| Formula | Symmetry | Case | Theory | Remark | Result |
|---|---|---|---|---|---|
| BaCoP | Cmce, #64 | - | r²SCAN | - | EFG V$_{zz}$ (Ba) -5.24 ×10²¹ V/m²; asymmetry parameter η of the Ba EFG tensor 0.18; absolute value of the nuclear quadrupole coupling constant of barium 29.9 MHz; highest pure quadrupole resonance frequency of barium 15.0 MHz; EFG V$_{zz}$ (Co) -9.20 ×10²¹ V/m²; asymmetry parameter η of the Co EFG tensor 0.50 |
| R-3 ZnPdF6(01-12) on P63mc ZnO(10-10) | - | - | r²SCAN+rVV10 | - | ideal work of separation 0.772 J/m²; shortest interatomic distance across the interface 1.98 Å; interface dipole Δ 1.51 eV |
| Y$_5$CuAl$_4$ | P4/mmm, #123 | - | r²SCAN | - | calculated electronic band gap 0.00 eV |
| PdZn$_2$ | C2/m, #12 | constrained to the PdAu$_2$ lattice | r²SCAN | - | calculated electronic band gap 0.00 eV |
| CdO(100) on a BP(110) substrate | - | - | r²SCAN+rVV10 | - | ideal work of separation 1.61 J/m²; shortest interatomic distance across the interface 1.45 Å |
| RuSe2 | Pa-3 | Cl on Se's site | r²SCAN with HSE06 band edges | - | no. of unpaired e⁻ (charge +1) 0.00; no. of unpaired e⁻ (charge 0) 1 |
| CrCoNi$_{14}$ | Amm2, #38 | - | r²SCAN+SOC | - | orbital moment per Co atom (M ∥ a) 0.061 μ_B; Co orbital moment for magnetization along the b axis 0.074 μ_B |
| SrCaPt | Pnma, #62 | - | r²SCAN | - | D(E$_F$) with spin-orbit interaction 0.28 per eV per atom |
| Cs$_6$AgAuO$_2$ | P$\bar{6}$m2, #187 | - | GGA-PBEsol | - | ε$_∞$ (isotropic average) 5.143; long-wavelength refractive index n$_∞$ averaged over polarisation directions 2.268 |
| junction between In$_x$Al$_{1-x}$P (x = 0.625) and Ge$_{1-x}$Sn$_x$ (x = 0.03125), coherently strained to (110)-oriented GaAs | - | - | HSE06+SOC | this method failed a lab check: barrier for electrons | electron barrier from In$_{0.625}$Al$_{0.375}$P into Ge$_{0.96875}$Sn$_{0.03125}$ -0.271 eV |
| Mg$_2$Al$_2$Se$_5$ | P$\bar{3}$m1, #164 | electron carriers | r²SCAN+SOC | - | maximum S²σ/τ at 300 K 20 ×10¹⁰ W/(m K² s); maximum S²σ/τ at 600 K 56 ×10¹⁰ W/(m K² s); maximum S²σ/τ at 900 K 94 ×10¹⁰ W/(m K² s) |
| Cu2CdGeSe4 | Pmn21 | Sm on Cd's site, in the growth that favours it most | r²SCAN with HSE06 band edges | further charges may be stable | E$_{form}$ (E$_F$ at midgap) 1.27 eV |
| C$_{16}$H$_9$ClO$_4$ | P$\bar{1}$, #2 | - | r²SCAN+rVV10 | - | E$_{hull}$ 265 meV/atom; atomisation energy per atom 5.46 eV per atom; theoretical density 1.64 g cm⁻³ |
| Na4Pd3RhO8 | C2/m | - | r²SCAN | - | degree of transport spin polarisation -100 % |
| In2Ti3Cl8 | R3m | - | r²SCAN+rVV10 | - | average volume per atom 24.6 Å^3/atom |
| Y3AlN | Cmcm | (110) surface, 6.8 Å film | r²SCAN+SOC | doubtful: it includes the strain energy of another functional's geometry | surface energy γ 1.13 J/m² |